At the r²SCAN level, Zn2Pd2Ba (space group I4/mmm, no. 139) shows an imaginary part of the interband dielectric function at 0.5 eV of 42, an imaginary part of the interband dielectric function at 0.75 eV of 36, an imaginary part of the interband dielectric function at 1 eV of 24, an imaginary part of the interband dielectric function at 1.25 eV of 19, an imaginary part of the interband dielectric function at 1.5 eV of 17 and an imaginary part of the interband dielectric function at 2 eV of 16.
According to r²SCAN, IrV5 (space group Cmmm, no. 65) (under 2 GPa) has a cell parameter a of 4.289 angstrom, a length of lattice vector b of 12.50 angstrom, a unit-cell edge length c of 2.950 angstrom, a D_calc of 9.387 g/cm^3, a nearest-neighbor distance averaged over all atoms of 2.536 angstrom and a distance from iridium to the closest atom in its first coordination shell of 2.594 angstrom.
At the r2SCAN+rVV10 level, InRaP (space group Pnma, no. 62) shows a ρλ along the worst axis of 947 ×10⁻¹⁶ Ω m².
According to r2SCAN+rVV10, AgGa2Se4 (space group P-42m) has an imaginary part of the interband dielectric function at 0.5 eV of 4.1, an imaginary part of the interband dielectric function at 0.75 eV of 2.4, an imaginary part of the interband dielectric function at 1 eV of 1.5, an imaginary part of the interband dielectric function at 1.25 eV of 1.9, an imaginary part of the interband dielectric function at 1.5 eV of 2.0 and an imaginary part of the interband dielectric function at 2 eV of 1.8.